Calculated properties

With r2SCAN, we obtain for NiInCr4S8 in F-43m a unit cell volume (Z = 4) of 1012 Å³ and a volume per atom of 18.08 Å³.
With r2SCAN, we obtain for RhCoCdAl in F4̄3m (remark: doubtful: the cells may be in different spin or electronic states, so their differences needn't come from the stated change) a volume of the conventional unit cell (Z = 4) of 224.7 Å³.
Calculations on La₂NiO₄ in Immm with r2SCAN+U yield a volume of the conventional unit cell (Z = 2) of 203.0 Å³.
With r2SCAN+U+rVV10, we obtain for Cs2LiNiI6 in P-3m1 a unit-cell volume of 371.1 Å³ and a number of atoms in the cell of 10.
Calculations on AuRhS₂ in C2/c with r2SCAN yield a volume of the conventional unit cell (16 atoms) of 295.7 Å³ and a volume per atom of 18.48 Å³.
With PBE, we obtain for Na₂OsO₄ in P6̄2m a cell volume V of 260.4 Å³ and a number of atoms in the cell of 21.
Calculations on KMo2F7 in P2/m with r2SCAN yield a unit cell volume (Z = 1) of 173.6 Å³ and a volume per atom of 17.36 Å³.
With r2SCAN, we obtain for Y₂PtAg in Pmc2₁ a unit cell volume (8 atoms) of 185.5 Å³.